{"formula": "Ti2Rh5Ge", "sg": "Pbam, #55", "xc": "r²SCAN", "bare Drude plasma energy [eV]": 2.63, "lowest unscreened intraband plasma energy over electric-field directions [eV]": 1.97, "lowest plasmon frequency [eV]": 22.44, "opaque-surface solar absorptance α_sol [%]": 42, "visible light transmittance of a 10 nm film [%]": 11, "bandwidth of hyperbolic dispersion [eV]": 0.00}